- CePdGe (space group Pnma): r2SCAN total spin moment 0.00 μB/formula unit
- Ba5AgBi3 (space group P63/mcm): r2SCAN+rVV10 total spin moment 0.00 μB/formula unit
- LaCF (space group C2/m): r2SCAN+rVV10 total spin moment 0.00 μB/formula unit
- InMo4O6 (space group P4/mbm): r2SCAN total spin moment 0.00 μB/formula unit
- HgCd2Te2S (space group Cmc21): r2SCAN+rVV10 total spin moment 0.00 μB/formula unit
- wurtzite AlAs: HSE06 total spin moment 0.00 μB/formula unit
- Rb3Pd2Sc3Se10 (space group Cm): r2SCAN+rVV10 total spin moment 0.00 μB/formula unit
- AgAl4O7 (space group C2/m): r2SCAN total spin moment 0.00 μB/formula unit
- Ag2GaAl2C (space group P-3m1): r2SCAN total spin moment 0.00 μB/formula unit
- TaV2MoO6 (space group R3): MS2 (remark: doubtful; other calculations of this phase find no net moment) total spin moment 2.99 μB/formula unit
- L12 MnNi3 (space group Pm-3m): LDA total spin moment 3.88 μB/formula unit
- Li3CrH6 (space group C2/m): PBEsol (remark: another spin order may be lower) total spin moment 3.0 μB/formula unit
- Na3VO4 (space group Pmn21): r2SCAN total spin moment 0.00 μB/formula unit
- TiCrP (space group P-62m): r2SCAN total spin moment 0.28 μB/formula unit
- GdFeCo (space group Imma): r2SCAN total spin moment 4.04 μB/formula unit
- Pt2Cu5Be5 (space group P4/nmm): r2SCAN total spin moment 0.00 μB/formula unit
- CuS2C2O6F6 (space group P-1): LDA total spin moment 0.00 μB/formula unit
- CaBrCl (space group P2/m): PBE total spin moment 0.00 μB/formula unit
- U2OsAl3 (space group P63/mmc): HSE06 total spin moment 5.66 μB/formula unit
- 2H-NbSe2 (space group P63/mmc): r2SCAN+rVV10 (remark: the magnetic order is undecided) total spin moment 0.86 μB/formula unit
- CoNi7 (space group Fm-3m): PBEsol+SOC total spin moment 5.78 μB/formula unit
- CoMnAs2 (space group Pmn21): LDA (remark: another spin order may be lower) total spin moment 1.17 μB/formula unit
- ZrTiCo4 (space group R-3m): PBE total spin moment 0.00 μB/formula unit
- Mn2Fe4CdSn (space group R-3m): TPSS (remark: another spin order may be lower) total spin moment 14.66 μB/formula unit